DFT results

[r2SCAN] Sc4MgIr2Ga (R-3m): field gradient Vzz (Mg) = -0.30 ×10²¹ V/m², field gradient's asymmetry (Mg) = 0.00, quadrupole coupling size (Mg) = 1.47 MHz, highest NQR line (Mg) = 0.440 MHz, field gradient Vzz (Ga) = 0.84 ×10²¹ V/m², field gradient's asymmetry (Ga) = 0.00
[r2SCAN+rVV10] SnSbSe3 (P2_1/m): states at the Fermi level = 0.47 per eV per atom
[r2SCAN] HfCo4Ga3 (P4/mmm): sizes of spin moments (with spin-orbit coupling, Co) = 1.00 μB
[HSE06 + spin-orbit coupling] Zr2TiPd4Sb4 (I-42m), conduction electrons: highest power factor over relaxation time (with a coefficient of at least 100 microvolt per K, 300 K) = 12 ×10¹⁰ W/(m K² s)
[r2SCAN] Fe3Ir (Immm): mean Bader basin volume (Fe) = 10.8 Å³, mean Bader basin volume (Ir) = 18.2 Å³
[r2SCAN+rVV10] V3S2 (I4/mmm), at 3 GPa: volume = 14.0 Å³/atom
[r2SCAN] MgHfAs2 (P-3m1): density = 7.10 g/cm³, energy above competing phases = -46 meV/atom, cohesive energy = 4.42 eV/atom, states at Fermi level = 0.18 per eV per atom
[PBEsol+DMFT] niobium monoarsenide (NbAs) (I4_1md), -2.25% axial strain in the [110] direction: largest lasting moment of a d shell in the paramagnet = 0.000 μB, largest instantaneous moment of a d shell = 1.729 μB, mass enhancement of the quasiparticles = 1.096